Computed values

Sr2CaSnO in P4/mmm; r2SCAN+rVV10; Ca–O nearest-neighbor distance 2.45 Å; Sr–O nearest-neighbor distance 2.54 Å; Sr–Sn nearest-neighbor distance 3.53 Å
Sc2MgTiO in #123; r2SCAN; Ti–O nearest-neighbor distance 2.15 Å; Sc–O nearest-neighbor distance 2.21 Å; Sc–Mg nearest-neighbor distance 3.09 Å
CoIn6Bi2 in P-62m; r2SCAN+rVV10; Co–In nearest-neighbor distance 2.73 Å; In–Bi nearest-neighbor distance 3.14 Å
Sc6N2S in #12; r2SCAN; Sc–N nearest-neighbor distance 2.22 Å; Sc–S nearest-neighbor distance 2.48 Å
TbMnGe in #62; r2SCAN; Mn–Ge nearest-neighbor distance 2.60 Å; Tb–Ge nearest-neighbor distance 3.00 Å
Fe7Al2 in #164; r2SCAN; Fe–Fe nearest-neighbor distance 2.39 Å; Fe–Al nearest-neighbor distance 2.50 Å
Ge3Te2Se in #164; r2SCAN+rVV10; Ge–Se nearest-neighbor distance 2.83 Å; Ge–Te nearest-neighbor distance 2.95 Å
Sc2HfRh in Cmcm; r2SCAN; Hf–Rh nearest-neighbor distance 2.65 Å; Sc–Rh nearest-neighbor distance 2.70 Å
Fe2MnGa in #71; r2SCAN; Fe–Fe nearest-neighbor distance 2.55 Å; Mn–Ga nearest-neighbor distance 2.55 Å
Na2CeMnCl8 in P2/m; r2SCAN+U+rVV10; Mn–Cl nearest-neighbor distance 2.39 Å; Ce–Cl nearest-neighbor distance 2.60 Å; Na–Cl nearest-neighbor distance 2.69 Å
Ca2LaMg5 in #139; r2SCAN; La–Mg nearest-neighbor distance 3.29 Å; Mg–Mg nearest-neighbor distance 3.29 Å; Ca–Mg nearest-neighbor distance 3.34 Å
C2H2Cl2Cu2N3 in #52; r2SCAN+rVV10; C–H nearest-neighbor distance 1.08 Å; C–N nearest-neighbor distance 1.32 Å; Cu–N nearest-neighbor distance 1.91 Å; Cu–Cl nearest-neighbor distance 2.22 Å
PaNp4S10 in #87; r2SCAN; Pa–S nearest-neighbor distance 2.78 Å; Np–S nearest-neighbor distance 2.81 Å
Cu2Ga2Se7Cl8 in #15; r2SCAN+rVV10; Ga–Cl nearest-neighbor distance 2.16 Å; Cu–Cl nearest-neighbor distance 2.31 Å; Se–Se nearest-neighbor distance 2.33 Å
Ti4Co4Si7 in #139; r2SCAN; Co–Si nearest-neighbor distance 2.28 Å; Si–Si nearest-neighbor distance 2.35 Å; Ti–Si nearest-neighbor distance 2.58 Å
RbAgTe in #51; r2SCAN+rVV10; Ag–Te nearest-neighbor distance 2.65 Å; Rb–Ag nearest-neighbor distance 3.74 Å
AmCl3 in #176; r2SCAN; Am–Cl nearest-neighbor distance 2.89 Å
Ni2PdPt2 in #12; r2SCAN; Ni–Ni nearest-neighbor distance 2.56 Å; Ni–Pt nearest-neighbor distance 2.59 Å; Ni–Pd nearest-neighbor distance 2.66 Å
MAX-phase Mo2GaC; r2SCAN; Mo–C nearest-neighbor distance 2.11 Å; Mo–Ga nearest-neighbor distance 2.75 Å
TlMg2In2Cl7 in C2/m; r2SCAN+rVV10; Mg–Cl nearest-neighbor distance 2.45 Å; In–Cl nearest-neighbor distance 3.04 Å; Tl–Cl nearest-neighbor distance 3.45 Å
C12H13NO4S in #2; r2SCAN+rVV10; H–N nearest-neighbor distance 1.02 Å; C–H nearest-neighbor distance 1.08 Å; C–O nearest-neighbor distance 1.23 Å; C–C nearest-neighbor distance 1.38 Å; O–S nearest-neighbor distance 1.45 Å
CsTl2Cu2F7 in #71; r2SCAN; Cu–F nearest-neighbor distance 1.86 Å; Tl–F nearest-neighbor distance 2.68 Å; Cs–F nearest-neighbor distance 2.94 Å
NiPt6Si2 in #12; r2SCAN; Pt–Si nearest-neighbor distance 2.45 Å; Ni–Si nearest-neighbor distance 2.52 Å
Ag3As2Se4 in C2/c; r2SCAN; As–Se nearest-neighbor distance 2.38 Å; Ag–Se nearest-neighbor distance 2.60 Å
V6WMo3 in #11; r2SCAN; V–Mo nearest-neighbor distance 2.59 Å; V–V nearest-neighbor distance 2.62 Å; V–W nearest-neighbor distance 2.63 Å
Y2CrC2 in #12; r2SCAN; Cr–C nearest-neighbor distance 1.84 Å; Y–C nearest-neighbor distance 2.41 Å
SrMg2Au2 in I4/mmm; r2SCAN; Mg–Au nearest-neighbor distance 2.76 Å; Sr–Au nearest-neighbor distance 3.40 Å
BaCaRh2In4 in #38; r2SCAN; Rh–In nearest-neighbor distance 2.75 Å; Ba–Rh nearest-neighbor distance 2.93 Å; Ca–Rh nearest-neighbor distance 2.95 Å
Mn4Ni15Pd in P4/mmm; r2SCAN; Mn–Ni nearest-neighbor distance 2.50 Å; Ni–Ni nearest-neighbor distance 2.50 Å; Ni–Pd nearest-neighbor distance 2.52 Å
La3Ru2Si4 in #12; r2SCAN; Ru–Si nearest-neighbor distance 2.35 Å; La–Si nearest-neighbor distance 3.09 Å
TaCo2Ni in #166; r2SCAN; Co–Co nearest-neighbor distance 2.43 Å; Co–Ni nearest-neighbor distance 2.51 Å; Ta–Co nearest-neighbor distance 2.52 Å; Ta–Ni nearest-neighbor distance 2.57 Å
Rb2AuGaH6 in #8; r2SCAN; Ga–H nearest-neighbor distance 1.58 Å; Au–H nearest-neighbor distance 1.64 Å; Rb–H nearest-neighbor distance 2.83 Å